DFT results

Crystal & Space group & Functional & Remark & Result \\
\hline
tetragonal In6NiCuPd8 & I4/mmm & GGA-PBEsol & - & volume of the conventional unit cell 509.7 Å³; number of atoms in the cell 32 \\
rocksaline WMgN2 & - & GGA-PBEsol & - & cell volume (8 atoms) 77.13 Å³ \\
MnV2S3 & Immm & r²SCAN & - & volume of the conventional unit cell 198.6 Å³; number of formula units Z 2 \\
tetragonal ZnNiAs & P-42m & r²SCAN & - & volume of the conventional unit cell 175.6 Å³; number of formula units Z 4; volume per atom 14.63 Å³ \\
tetragonal Au2Rh2Sr4CN & I4/mmm & MACE-MPA-0 (machine-learned potential) & - & cell volume 462.1 Å³; number of atoms in the cell 20; volume per atom 23.11 Å³ \\
triclinic ZrICl & P-1 & PET-MAD-S 1.6+D3(BJ) (machine-learned potential) & - & conventional cell volume 327.3 Å³; number of formula units Z 4; volume per atom 27.27 Å³ \\
Rb2SrBe2H8 & R-3m & r2SCAN+rVV10 & - & conventional cell volume (hexagonal axes, Z = 3) 518.3 Å³; volume per atom 13.29 Å³ \\
hexagonal Mg6B2N & P-6m2 & GGA-PBEsol & - & volume of the unit cell 278.3 Å³; number of formula units Z 2 \\
monoclinic PdCsSe & P2_1/c & r²SCAN & - & cell volume (12 atoms) 377.6 Å³ \\
LiLuO2 & I41/amd & HSEsol & - & cell volume (Z = 4) 186.7 Å³ \\
monoclinic IrCs4S4 & C2/m & HISS & not the ground state & cell volume (18 atoms) 646.7 Å³; volume per atom 35.93 Å³ \\
tetragonal Pb2SnHfBa4O12 & P4/mmm & MACE-MPA-0 (machine-learned potential) & - & unit cell volume (Z = 1) 311.8 Å³ \\